DFT results

the study of adsorption in HSE06+D4 (starting from r²SCAN's structures) gives the (001) surface of Rh2Pt4Si3 in I4/mmm an adsorption energy ΔE_H calculated with HSE06+D4 of -0.54 eV, an adsorption energy ΔE_S calculated with HSE06+D4 of -1.31 eV and a ΔE_H* − ΔE_S* at the HSE06-D4 level of 0.77 eV.
the study of adsorption in HSE06+D4 (starting from r²SCAN's structures) predicts that the (31-1) Ti2Nb2C3 surface in C2/m, No. 12 has an adsorption energy ΔE_H calculated with HSE06+D4 of -1.15 eV.
the study of adsorption in HSE06+D4 (starting from r²SCAN's structures) predicts that the (01-1) K4Bi2O5 surface in P-1, No. 2 (remark: at this coverage) has an adsorption energy ΔE_H calculated with HSE06+D4 of 0.35 eV.
the study of adsorption in HSE06+D4 (starting from r²SCAN+rVV10's structures) gives the (010) CsYZnTe3 surface in Cmcm, No. 63 (remark: at this coverage) an adsorption energy ΔE_H calculated with HSE06+D4 of 1.72 eV.